We ran PET-OMat, harmonic, at constant volume, on a structure that the potential relaxed and DFT didn't on silver nickel niobium oxide (Ag<sub>3</sub>NiNbO<sub>5</sub>) (space group P-1, triclinic) and found that its harmonic phonon heat capacity at 298 K calculated with a machine-learned potential is 208 J/(mol K).

When SiTe<sub>2</sub> (space group P-3m1, trigonal) is calculated with r²SCAN+rVV10, harmonic, at constant volume, the r2SCAN harmonic phonon heat capacity at 298 K is 71.1 J/(mol K).

We ran r²SCAN+U on MnPtAsO<sub>6</sub> (space group C2/c, monoclinic) and found that its distance to the convex hull is 50 meV per atom, its DOS(E<sub>F</sub>) is 0.04 per eV per atom, its Sommerfeld constant without mass enhancement is 0.90 mJ/(mol K²), its ρ is 7.53 g/cm^3 and its SOC-corrected formation energy is -1.328 eV per atom.

We ran r2SCAN meta-GGA on titanium sulfide (Ti<sub>2</sub>S) (space group Pnma, orthorhombic) and found that its distance to the convex hull is 50 meV per atom, its cohesive energy E<sub>c</sub> is 5.27 eV per atom, its DOS(E<sub>F</sub>) is 0.66 per eV per atom, its Sommerfeld constant without mass enhancement is 4.62 mJ/(mol K²) and its ρ is 4.95 g/cm^3. Measurements on Ti2S (Pnnm) find a density of 4.8 g/cm³.